r2SCAN+rVV10 predicts that bismuth diselenide in #12 has an energy above hull of 76 meV/atom, a cohesive energy of 2.94 eV/atom, a density of 7.10 g/cm³ and a formation energy with spin-orbit coupling of -0.201 eV/atom.
r2SCAN+rVV10 gives the cesium tin bromide Cs4Sn3Br10 in #139 an energy above hull of 7 meV/atom, a cohesive energy of 3.10 eV/atom, a density of 4.13 g/cm³ and a formation energy with spin-orbit coupling of -1.425 eV/atom.
r2SCAN+rVV10 gives the potassium thallium silver bromide KTlAg2Br6 in #146 an energy above hull of 39 meV/atom, a cohesive energy of 2.63 eV/atom, a density of 5.18 g/cm³ and a formation energy with spin-orbit coupling of -0.772 eV/atom.
r²SCAN gives the calcium bismuth fluoride CaBiF5 in #14 an energy above hull of 38 meV/atom, a cohesive energy of 4.52 eV/atom, a density of 5.52 g/cm³ and a formation energy with spin-orbit coupling of -3.190 eV/atom.
r²SCAN predicts that the barium niobium oxide Ba6Nb2O11 in #1 has an energy above hull of 0.0 meV/atom, a cohesive energy of 6.05 eV/atom and a density of 5.86 g/cm³. As measured, Ba6Nb2O11 (phase not stated) has a density of 5.98 g/cm³.
r²SCAN gives CeSeF in P4/nmm an energy above hull of 0.0 meV/atom, a cohesive energy of 5.69 eV/atom and a density of 6.57 g/cm³.
r²SCAN gives the gallium aluminum nitride GaAl7N8 in #8 an energy above hull of 3 meV/atom, a cohesive energy of 5.65 eV/atom and a density of 3.65 g/cm³.
r2SCAN+U gives Na2CrH2F8 in #12 an energy above hull of 0.0 meV/atom and a density of 2.97 g/cm³.
r2SCAN+U gives the lithium molybdenum fluoride LiMoF4 in #14 an energy above hull of 15 meV/atom and a density of 4.12 g/cm³.
r2SCAN+U gives the manganese niobium oxide Mn3NbO8 in #9 an energy above hull of 82 meV/atom and a density of 4.76 g/cm³.
r2SCAN+U+rVV10 predicts that the sodium silver nickel bromide Na2AgNiBr6 in #1 has an energy above hull of 71 meV/atom and a density of 4.42 g/cm³.
r²SCAN predicts that PTe2O7 in #29 has an energy above hull of 100 meV/atom, a cohesive energy of 4.17 eV/atom, a density of 4.76 g/cm³ and a formation energy with spin-orbit coupling of -1.376 eV/atom.
r2SCAN+U+rVV10 predicts that the rubidium bismuth chromium chloride RbBiCrCl6 in #5 has an energy above hull of 51 meV/atom, a density of 3.29 g/cm³ and a formation energy with spin-orbit coupling of -1.412 eV/atom.
r2SCAN+rVV10 predicts that the yttrium mercury telluride YHgTe2 in #2 has an energy above hull of 37 meV/atom, a cohesive energy of 3.58 eV/atom, a density of 6.73 g/cm³ and a formation energy with spin-orbit coupling of -1.051 eV/atom.
r2SCAN+U gives the barium iron fluoride BaFeF4 in #36 an energy above hull of 0.0 meV/atom and a density of 4.88 g/cm³. Measurements on it find a density of 4.74 g/cm³.
r2SCAN+rVV10 gives Ca2AuBi in Fm-3m an energy above hull of 41 meV/atom, a cohesive energy of 3.62 eV/atom, a density of 7.57 g/cm³ and a formation energy with spin-orbit coupling of -0.898 eV/atom.
r2SCAN+rVV10 predicts that Cs3CdBr5 in I4/mcm has an energy above hull of 12 meV/atom, a cohesive energy of 2.97 eV/atom and a density of 4.31 g/cm³.
r²SCAN predicts that thallous oxalate in #14 has an energy above hull of 43 meV/atom, a cohesive energy of 4.98 eV/atom, a density of 6.40 g/cm³ and a formation energy with spin-orbit coupling of -1.089 eV/atom.
r2SCAN+U predicts that Fe7(PO4)6 in P-1 has an energy above hull of 0.0 meV/atom and a density of 3.84 g/cm³.
r²SCAN predicts that TlPtIO6 in #149 has an energy above hull of 90 meV/atom, a cohesive energy of 3.41 eV/atom, a density of 7.04 g/cm³ and a formation energy with spin-orbit coupling of -0.496 eV/atom.
r2SCAN+rVV10 predicts that Ca8AsP3Br4 in #166 has an energy above hull of 4 meV/atom, a cohesive energy of 4.14 eV/atom and a density of 3.11 g/cm³.
r2SCAN+rVV10 predicts that C7H5Cl6OSb in #11 has an energy above hull of 183 meV/atom, a cohesive energy of 4.36 eV/atom, a density of 2.26 g/cm³ and a formation energy with spin-orbit coupling of -0.404 eV/atom.
r2SCAN+U predicts that V2O3F in #38 has an energy above hull of 5 meV/atom and a density of 4.47 g/cm³. In the lab, V2O3F (rutile, P42/mnm) shows a density of 4.57 g/cm³ (X-ray density, X-ray cell).
r2SCAN+rVV10 predicts that the zirconium tin selenide ZrSnSe4 in #36 has an energy above hull of 49 meV/atom, a cohesive energy of 4.33 eV/atom, a density of 5.48 g/cm³ and a formation energy with spin-orbit coupling of -0.954 eV/atom.